First-principles data

| formula | symmetry | case | functional | remark | result |
|---|---|---|---|---|---|
| Ag₃SbSe₃ | P2₁/c, #14 | - | r2SCAN | - | mean Bader charge (Ag) 0.30 e; mean Bader charge (Sb) 0.95 e; mean Bader charge (Se) -0.62 e |
| Nb₉Ta₂ | C2/m, #12 | +3% [001] uniaxial strain | PET-OMAD-S (machine-learned potential) | - | volume 17.6 Å³/atom |
| NbKN₂ | I-42d, #122 | (101) surface | r2SCAN | may be polar | surface energy 1.39 J/m2 |
| Ru₃WNb₂Ti₂ | P4mm, #99 | P4mm ordering, 33% unlike pairs | HSE12s | - | density of states within about 0.4 eV of the Fermi level 0.357 states/eV per atom |
| Al₃Pt₂Sr₄ | C2/m, #12 | - | r2SCAN | - | elastic constant (C11) 49.9 GPa; elastic constant (C12) 33.6 GPa; elastic constant (C13) 21.5 GPa; elastic constant (C22) 86.3 GPa; elastic constant (C23) 28.2 GPa; elastic constant (C33) 58.3 GPa |
| Na₂HoMoO₈P | Ibca, #73 | - | r2SCAN | - | electron density of states mass 5.2 m_e; effective density of conduction states at 300 K 3e+20 per cm³; distance to the next conduction band 0.00 eV; hole mass 13 m_e; hole density of states mass 13 m_e; effective density of valence states at 300 K 1.1e+21 per cm³ |
| SnCdPbS₃ | P3m1, #156 | - | N12-SX | - | calculated smallest direct gap 1.007 eV |
| K₂BrClF₈ | Immm, #71 | - | r2SCAN | - | nearest neighbours (Cl–F) 1.82 Å; nearest neighbours (Br–F) 1.90 Å; nearest neighbours (K–F) 2.76 Å |
| shandite-type In₂Ni₃Se₂ | - | under 16 GPa | SevenNet-0 (machine-learned potential) | - | lowest optical phonon at the zone centre (negative if imaginary) 31.54 cm⁻¹ |
| ScBi₂Rb₃S₆ | C2/m, #12 | - | r2SCAN+rVV10 | - | energy above hull 4 meV/atom; cohesive energy 3.82 eV/atom; density 4.69 g/cm³; formation energy with spin-orbit coupling -1.234 eV/atom |
| Pd3Au2Sb2 | C2/m | - | r2SCAN | - | elastic constant (C46) 4.3 GPa |
| stannite-type SnZnCu₂S₄ | - | - | r2SCAN | - | largest longitudinal e 0.20 C/m²; largest longitudinal d 2.3 pC/N; largest shear d 4.8 pC/N; size of hydrostatic d 0.0 pC/N; largest longitudinal g 21.1 mV m/N; largest thickness coupling k2 0.3 % |